[r2SCAN] VGe₂ (vanadium digermanide) (P6₂22, No. 180): αa (300 K) = 13.2 ppm/K, coefficient of linear thermal expansion (CLTE) parallel to b at 300 K = 13.2 ppm/K, coefficient of thermal expansion (CTE) in the c direction at 300 K = 10.1 ppm/K
[r2SCAN] C49 zirconium disilicide: αa (300 K) = 10.2 ppm/K, coefficient of linear thermal expansion (CLTE) parallel to b at 300 K = 8.6 ppm/K, coefficient of thermal expansion (CTE) in the c direction at 300 K = 6.8 ppm/K; vs experiment: linear thermal expansion coefficient = 8.7 10⁻⁶/K (orthorhombic, 273 to 1273 K), linear thermal expansion coefficient = 8.6 10⁻⁶/K (293 to 1343 K)